First-principles data

## skutterudite RhSb3
PET-OMat-S (machine-learned potential) results
unit cell volume: 822.0 Å³
number of atoms in the cell: 32

## delafossite CoPdO2 (R-3m)
r²SCAN+U, at 300 K with vibrations results
volume of the unit cell (hexagonal axes, Z = 3): 124.3 Å³
volume per atom: 10.36 Å³

## stishovite (SiO2) (P42/mnm)
PBE+D3 results
unit cell volume: 47.74 Å³
number of formula units Z: 2

## Li2LaNpF8 (No. 82)
DFT-r2SCAN results
unit-cell volume: 325.2 Å³
number of formula units Z: 2

## Y2TeS (R3m)
DFT-HSE06 results
cell volume V (hexagonal axes): 296.0 Å³
number of formula units Z: 3
volume per atom: 24.66 Å³

## Ca5Ir2Ge (I4/mcm)
DFT-r2SCAN results
conventional cell volume (Z = 4): 823.7 Å³

## Al2Se5 (No. 87)
PET-OMAD-S (machine-learned potential) results
conventional cell volume (14 atoms): 329.0 Å³

## hcp Zn
PBE+D3 results
volume of the conventional unit cell (2 atoms): 28.40 Å³

## Ba2Ga4Te5Se3 (No. 6)
PET-OMat-S (machine-learned potential) results
unit cell volume: 482.6 Å³
number of formula units Z: 1

## CoFe2O4 (Fd-3m)
rigid-ion Morse (force field) results
cell volume: 577.1 Å³
number of formula units Z: 8

## LaTi2Si2C (No. 123)
DFT (LDA) results
cell volume V: 96.90 Å³
number of atoms in the cell: 6

## HgB2C8P8 (No. 164)
rVV10 results
volume of the unit cell: 458.2 Å³
number of formula units Z: 1

## PbTiS3 (Pm-3m)
PET-MAD-S 1.6 (machine-learned potential) results
unit cell volume: 107.8 Å³
number of formula units Z: 1
volume per atom: 21.56 Å³

## HfZrRu2N4 (P2/m)
DFT-PBEsol results
unit cell volume (8 atoms): 82.35 Å³
volume per atom: 10.29 Å³

## Lu2I3Cl3 (R32)
r²SCAN+rVV10 results
volume of the unit cell (hexagonal axes): 2183 Å³
number of formula units Z: 6

## V2Se3 (P21/m)
DFT-r2SCAN results
volume of the conventional unit cell (Z = 2): 183.8 Å³
volume per atom: 18.38 Å³

## B20 MnSi
DFT-PBEsol results
volume of the conventional unit cell: 89.38 Å³
number of formula units Z: 4

## Na3Nb3O6(BO3)2 (No. 9)
DFT-r2SCAN results
unit cell volume: 945.6 Å³
number of atoms in the cell: 80
volume per atom: 11.82 Å³

## CoNi3W8 (No. 221)
DFT-PBE results
cell volume V: 191.2 Å³
number of atoms in the cell: 12

## La5Ge2Se2 (No. 64)
r²SCAN+rVV10 results
cell volume (Z = 4): 1004 Å³
volume per atom: 27.89 Å³

## HfTiO4 (No. 125)
MACE-MPA-0 (machine-learned potential) results
unit cell volume (12 atoms): 127.1 Å³

## TlRbBi2S4 (No. 5)
DFT-PBEsol results
conventional cell volume: 474.5 Å³
number of formula units Z: 2

## ScAs3Se2Te4 (No. 160)
r²SCAN+rVV10 results
unit cell volume (hexagonal axes): 798.8 Å³
number of formula units Z: 3

## Ru2Pd8Ga (No. 12)
PET-OMat-S (machine-learned potential) results
volume of the conventional unit cell: 328.0 Å³
number of atoms in the cell: 22

## Ga5AlP6 (Pm)
DFT-PBE results
cell volume (Z = 1): 250.2 Å³

## Li2AuN (No. 216)
DFT-PBEsol results
unit-cell volume: 179.7 Å³
number of atoms in the cell: 16
volume per atom: 11.23 Å³

## Lu4SnSiS2 (I-4m2)
DFT-HSE06 results
volume of the unit cell (16 atoms): 370.7 Å³
volume per atom: 23.17 Å³

## YH2Cl (No. 11)
r²SCAN+rVV10 results
cell volume: 115.4 Å³
number of atoms in the cell: 8

## TiCo2Bi (Fm-3m)
DFT (LDA) results
unit cell volume (16 atoms): 221.8 Å³

## TiVW2N4 (No. 25)
DFT-PBEsol results
unit-cell volume: 75.99 Å³
number of formula units Z: 1

## Zr2Ru3CoSi2Ge (No. 38)
DFT-r2SCAN results
volume of the unit cell: 269.6 Å³
number of formula units Z: 2

## MoSb (No. 187)
DFT (LDA) results
conventional cell volume: 38.19 Å³
number of formula units Z: 1